Rb2LiNp2Se6 [C2/m] by r2SCAN+rVV10 → E above hull 95 meV/atom, atomization energy per atom 4.12 eV per atom, theoretical density 5.31 g/cm^3, ΔEf with SOC -1.461 eV per atom
MnGa4 [Im-3m], (100) surface, ending in Mn over 4 Ga by DFT-r2SCAN → electron work function 3.63 eV
SrGeIrO6 [P-31c] by DFT-r2SCAN → E above hull 4 meV/atom, atomization energy per atom 5.03 eV per atom, theoretical density 6.16 g/cm^3, ΔEf with SOC -1.726 eV per atom
Ca3InSn2 [P4/mmm, tetragonal] by DFT-r2SCAN → 3d-projected local density of states at the Fermi level per eV per calcium atom 0.22, 5s-projected local density of states at the Fermi level per eV per indium atom 0.060, 5p-projected local density of states at the Fermi level per eV per indium atom 0.38, 5s-projected local density of states at the Fermi level per eV per tin atom 0.056, 5p-projected local density of states at the Fermi level per eV per tin atom 0.49
P2_1/m Zn3Mo2O9(001)/P6/mmm Li3N(10-10) by r2SCAN+rVV10 → interfacial work of separation 1.64 J/m^2, minimum interfacial distance 1.84 Å, interfacial dipole 1.40 eV
KCmNb6Cl18 [R3, rhombohedral] by r2SCAN+rVV10 → E above hull 0.0 meV/atom, atomization energy per atom 4.50 eV per atom, theoretical density 3.89 g/cm^3, total magnetization 7 μB per formula unit, ΔEf with SOC -1.830 eV per atom
PdAuSi [F-43m, cubic] by DFT-r2SCAN → volume-specific absorption cross-section σ_abs/V of a small sphere in H₂O (400–700 nm) 42 μm²/μm³, volume-specific absorption cross-section σ_abs/V of a small sphere in H₂O (700–1350 nm) 0.80 μm²/μm³
BaLaFe2O6 [P4/mmm, tetragonal] by DFT-r2SCAN → shortest Fe–O bond length 1.94 Å, shortest La–O bond length 2.67 Å, shortest Ba–O bond length 2.79 Å
Na2SiS3 [Cmc2_1, orthorhombic] by DFT-HSE06 → calculated bandgap energy 4.19 eV
Nb2Ir2InSb [I-42d, tetragonal], at a temperature of 600 K by DFT-r2SCAN → median free path of the heat carriers 39 nm, median heat-carrier speed 2.5 km s⁻¹, thermal-conductivity-weighted median phonon lifetime 13 ps
HfNbCSn [P6_3mc, hexagonal] by DFT-PBEsol → softest optical mode frequency at q = 0 (negative if unstable) 61.37 cm^-1
Au2GeBi [Pmmn, orthorhombic] by DFT-r2SCAN → avg. Bader charge (Au) -0.48 e, avg. Bader charge (Ge) 0.48 e, avg. Bader charge (Bi) 0.48 e
Rb4Te2S5 [Cm, monoclinic] by r2SCAN+rVV10 → energy spacing of the two uppermost valence bands 0.78 eV
MgCdGe2P4 [I-4] by DFT-r2SCAN → wavenumber shift per unit pressure of the highest-lying mode 7.4 cm-1/GPa, −d ln ω_max/d ln V 1.40, lowest Grüneisen parameter among modes from 50 cm-1 upward -1.0, bulk modulus B 73 GPa
Mn5Co6Si [Immm, orthorhombic], +4.5% biaxial strain parallel to (001) by DFT-PBEsol → lattice constant a 4.130 Å, b-axis lattice constant 5.855 Å, c 11.50 Å, theoretical density 7.837 g/cm^3, mean NN distance 2.401 Å, shortest Si nearest-neighbour distance 2.388 Å
Ni3Zn5 [Cmmm] by DFT-r2SCAN → avg. Bader charge (Ni) -0.26 e, avg. Bader charge (Zn) 0.16 e
Rb3AmV2O8 [P-3m1, trigonal] by r2SCAN shifted to the HSE06 gap → long-wavelength index of refraction 1.82, clamped-ion dielectric permittivity ε(∞) 3.31, n(589 nm) 1.86, Δn(λ → ∞) 0.005, birefringence at a wavelength of 589 nm 0.011, Vd 22
ilmenite-type CaSnO3, point defect O_{i}, growth conditions giving the lowest defect formation energy by r2SCAN with HSE06 band edges (remark: further charges may be stable) → energy of defect formation with the Fermi level at the gap centre 2.54 eV
CdHgSeTe [P3m1, trigonal] by DFT-HSE06 → volume 32.3 A^3/atom
Ir2InCd [P4/mmm, tetragonal] by DFT-PBEsol → softest optical mode frequency at q = 0 (negative if unstable) 105.3 cm^-1
P-3m1 Tm2O2S(0001) on top of R3m InSe(0001) by r2SCAN+rVV10 with HSE06 band edges (remark: 4f levels left out) → Ev(Tm2O2S) - Ev(InSe) -0.45 eV, Ec(Tm2O2S) - Ec(InSe) 2.56 eV
MnGaGe [P4/nmm, tetragonal] by DFT-r2SCAN → highest magnetic moment on any atom 3.43 μB, saturation magnetic polarisation Js 0.00 T, Fermi-level spin polarization magnitude 0.00 %, energy of the lowest non-ferromagnetic order relative to the ferromagnetic state -19 meV per magnetic atom; vs lab value: ordered moment 1.66 μB (Cu2Sb type, for Mn, M(I) site), saturation magnetisation 0.417 T (293 K)
scheelite ScVO4, point defect Mo_{V} by r2SCAN with HSE06 band edges → N_unpaired (q = +1) 0.00, N_unpaired (q = 0) 1
Sc5IrGa2 [I4/mcm] by DFT-r2SCAN → L* value 75, redness (a*) 2, b* (CIELAB color) 6, CIELAB chroma C* 6
Cs2NaAsO4 [P2_1/m, monoclinic] by DFT-HSE06 → calculated bandgap energy 5.62 eV
Ag2HgGeTeS3 [Cm, monoclinic] by DFT-r2SCAN → Fröhlich binding energy for holes 20 meV, electron polaron binding energy (Fröhlich model) 7 meV
Fe6Co3PdNi2 [P4/mmm, tetragonal] by DFT-PBEsol → N(E) within ~0.4 eV of EF 0.978 states/eV per atom, spin polarization P close to the Fermi level -54.79 %, isotropic shear modulus μ (Hill approximation) 69.22 GPa, polycrystalline Young's modulus (Hill) 186.4 GPa, c11 285.4 GPa, c12 112.7 GPa
C12H14Cu3I3N4S [P-1, triclinic] by r2SCAN+rVV10 → H 1s electron count per atom (filled states) 0.6, occupied H 1s band center relative to the valence band maximum -6.66 eV, S 3p electron count per atom (filled states) 3.9, occupied S 3p band center relative to the valence band maximum -4.18 eV, I 5p electron count per atom (filled states) 5.5, occupied I 5p band center relative to the valence band maximum -2.63 eV
Tl3Er2TmTe6 [C2/m, monoclinic] by r2SCAN+rVV10 shifted to the HSE06 gap → refractive index along the b axis at 589 nm 3.44, index of refraction for a-polarized light (589 nm) 3.44, refractive index n for 589 nm light polarised normal to (001) 3.53
YCu2Zn2 [I4/mmm, tetragonal] by DFT-r2SCAN → electric field gradient Vzz at Zn -3.22 ×10²¹ V/m², asymmetry parameter of the electric field gradient at Zn 0.00, magnitude of CQ(Zn) 9.50 MHz, highest nuclear quadrupole resonance frequency of zinc 2.85 MHz
La3CuO6 [P2/m, monoclinic], (012) facet by r2SCAN+U → γ_surf 0.99 J/m^2
Sc2MoFe3 [P6_3/mmc, hexagonal] by DFT-r2SCAN → total magnetic moment per atom 0.00 Bohr magnetons per atom